Calculated properties

When PbSiO4 [P2221] is calculated with HSE06, the unit cell volume is 221.9 Å³ and the number of atoms in the cell is 12.
We ran PBE on rutile GeO2 [P42/mnm] and found that its conventional cell volume (Z = 2) is 58.93 Å³.